Calculated properties

zinc-blende ZnSe (F-43m) (-2.4% uniaxial strain along [001]) was studied in rev-vdW-DF2, where its energy relative to the unstrained structure equals 1.812 meV/atom and its tension-positive uniaxial stress equals -0.998 GPa.